Calculated properties

Nb$_2$Mo$_2$O$_{11}$ in C2/m, no. 12 by r²SCAN → unit cell volume (30 atoms) 426.9 Å³
Zr2TaCN in C2 by LDA → volume of the conventional unit cell (Z = 4) 270.7 Å³
Na$_4$Sn$_3$GeP$_4$ in P3m1, no. 156 by r2SCAN+rVV10 → cell volume 290.0 Å³, number of formula units Z 1, volume per atom 24.17 Å³
CoPt$_4$CuAl$_2$ in Amm2, no. 38 by PBEsol → unit-cell volume (16 atoms) 216.6 Å³, volume per atom 13.54 Å³